DFT results

crystal	symmetry	method	p-type PF_max (AMSET, best axis, 600 K) [μW/(cm K²)]	electrical conductivity σ computed with AMSET for 10¹⁹ cm⁻³ hole doping at 600 K [S/cm]	AMSET carrier mobility at a p-type doping level of 10¹⁹ cm⁻³ and T = 600 K [cm2/V·s]
2H-SnS$_{2}$	P$\bar{3}$m1, #164	AMSET without the carriers' screening of phonons (r2SCAN's bands fitted to HSE06's, with spin-orbit coupling)	14.0	8	5